Calculated properties

crystal  symmetry  case  method  remark  result
ZnIO4H  Cc, no. 9  -  r²SCAN+rVV10  -  avg. Bader vol. (Zn) 10.2 Å³; avg. Bader vol. (H) 2.7 Å³; avg. Bader vol. (I) 17.5 Å³; avg. Bader vol. (O) 16.3 Å³
intermetallic PtCu7  Fm-3m, no. 225  -  r2SCAN meta-GGA  -  bulk modulus B0 178 GPa
Li6Ce4F19 (lithium cerium fluoride)  I23, no. 197  -  r²SCAN+U  -  formation enthalpy -3.86 eV per atom
calcite-type VBO3  -  -  r²SCAN+U  -  bulk modulus B0 204 GPa
Rb2BaO2  P-3m1  -  r²SCAN+rVV10  -  E above hull 48 meV/atom; cohesive energy 3.68 eV per atom; density ρ 4.67 g/cc
YAl  Cmcm  Al migration by the interstitial mechanism, path: the easiest  r²SCAN on a learned potential's paths  -  activation barrier for hopping 0.89 eV
cubic BaSnO3  Pm-3m  -  r2SCAN meta-GGA  -  maximum directional lattice thermal conductivity at 300 K from the Boltzmann transport equation with r2SCAN 8.42 W m⁻¹ K⁻¹
Si0.5Mg0.27Al0.23O1.615 glass  -  -  r²SCAN+rVV10  a learned potential made the glass  density ρ 2.69 g/cc
CsLiSnSe2 (cesium lithium tin selenide)  C2/m, no. 12  -  r²SCAN+rVV10  -  average volume per atom 33.1 A^3/atom
Al2C3N6  R-3c, no. 167  at T = 300 K  r2SCAN meta-GGA  -  lattice thermal conductivity 14 W m⁻¹ K⁻¹; isotope-pure lattice thermal conductivity (LTC) 14 W m⁻¹ K⁻¹; lattice thermal conductivity including grain-boundary scattering (100 nm grains) 11 W m⁻¹ K⁻¹; lattice thermal diffusivity 6.3 mm²/s; isochoric heat capacity Cv 2.30 MJ/(m³ K); heat-capacity-weighted anharmonic linewidth (% of frequency) 1.1
Cs2TlAs3P4  Pnma  (011) surface  r²SCAN+rVV10  -  surface ionization potential (IP) 3.57 eV
Ti3NbMn  C2/m  -  r2SCAN meta-GGA  -  bulk modulus B0 145 GPa
GaAl2P3 (gallium aluminum phosphide)  Cc, no. 9  phosphorus vacancy (V_P), site 4a: 0.37 0.42 0.13  r²SCAN with HSE06 band edges  further charges may be stable  PL band width W(300 K) for hole capture by the 0 state 0.40 eV
CuMn2InTe4 (copper manganese indium telluride)  I-42m, no. 121  -  a learned potential, quasi-harmonic to first order, on a structure that the potential relaxed and DFT didn't  -  mean linear thermal expansivity at 300 K calculated with a machine-learned force field (MLFF) 5.8 ×10⁻⁶ K⁻¹; average coefficient of linear thermal expansion between 300 and 1000 K from a machine-learned interatomic potential 6.2 ×10⁻⁶ K⁻¹; thermodynamic Grüneisen parameter at 300 K computed with a machine-learned interatomic potential 0.62; (∂P/∂T)_V at 300 K from a machine-learned interatomic potential 0.80 MPa/K; lattice thermal expansion coefficient (1/a)(da/dT) at 300 K with an ML potential 7.7 ×10⁻⁶ K⁻¹; coefficient of thermal expansion in the b direction at 300 K calculated with a machine learning interatomic potential 7.7 ×10⁻⁶ K⁻¹
Ba2Nb5O9 (barium niobium oxide)  P4/mmm, no. 123  +3% equibiaxial strain in (001), other strain components zero  DFT (PBEsol)  -  electronic density of states near the Fermi level (within about 0.4 eV) 0.219 states/eV per atom; E(ε) − E(0) 34.34 meV/atom; average in-plane stress (σxx + σyy)/2 (tensile > 0) 12.90 GPa
P4ON6  Pnnm, no. 58  -  r2SCAN meta-GGA  -  frequency of the strongest IR mode 1351 1/cm; IIR of the strongest band 3361 km/mol; total infrared intensity 17723 km/mol; highest polar longitudinal optical phonon frequency 1498 1/cm
wurtzite ZnO  -  -  the study of doping limits (r²SCAN, against HSE06's band edges)  -  Fermi-level limit for hole doping, measured upward from the top of the valence band -0.02 eV; n-type doping limit below the CBM -1.90 eV
Ti3V2O11 (titanium vanadium oxide)  C2/c, no. 15  -  Meep, on r²SCAN+U with the gap of HSE06  -  extinction ratio of the wire grid at 248 nm 45.1 dB; wire-grid transmittance T at λ = 248 nm 38 %
intermetallic TiAg8  I4/mmm, no. 139  -  SevenNet-0 (machine-learned potential)  -  Voigt–Reuss–Hill shear modulus 19.06 GPa; VRH-averaged elastic modulus E 53.57 GPa; elastic tensor component C11 121.8 GPa; elastic tensor component C12 76.09 GPa; elastic tensor component C13 87.14 GPa; elastic tensor component C33 104.2 GPa
Ag6Nb7S13F  P63  -  r²SCAN+rVV10  -  average volume per atom 19.3 A^3/atom
intermetallic La5PdCu2  I4/mcm, no. 140  -  r2SCAN meta-GGA  -  E above hull 54 meV/atom; cohesive energy 4.19 eV per atom; density ρ 6.95 g/cc
VNi2Si3 (vanadium nickel silicide)  P-4m2, no. 115  substitutional molybdenum on the vanadium site (Mo_V), 1 out of 4  DFT (PBEsol)  -  substitution energy 0.91 eV
NaLaS2O8  P-1, no. 2  electrons  HSE06 + SOC  The electrons are so heavy that they may hop rather than move in bands, which the calculation assumes  thermoelectric power at 900 K and a carrier density of 1e+18 cm⁻³ -859 μV K⁻¹; thermoelectric power at 900 K and a carrier density of 1e+19 cm⁻³ -661 μV K⁻¹; thermoelectric power at 900 K and a carrier density of 1e+20 cm⁻³ -462 μV K⁻¹; thermoelectric power at 900 K and a carrier density of 1e+21 cm⁻³ -264 μV K⁻¹
chalcopyrite AlInAs2  -  aluminum vacancy (V_Al)  r²SCAN+rVV10 with HSE06 band edges  further charges may be stable  E_ZPL (electron capture, initial charge -1) 1.06 eV; lattice reorganization energy λ (e⁻ capture, initial q = -1) 0.13 eV; mean phonon energy Eph for capture of an electron by the -1 charge state 25 meV; lower bound to the Huang-Rhys S factor for electron capture at a centre in charge state -1 5.3; classical nonradiative multiphonon (NMP) barrier for electron capture in charge state -1 1.66 eV; luminescence band maximum for radiative capture of an electron by the defect with charge -1 0.93 eV